First-principles data

| formula | space group | theory | volume at 300 K with vibrations by r2SCAN [Å³ per atom] |
|---|---|---|---|
| Al$_3$GePd$_4$ | R3 | r2SCAN, at 300 K with vibrations | 14.76 |
| C$_4$HfZr$_4$ | I4/m | r2SCAN, at 300 K with vibrations | 14.57 |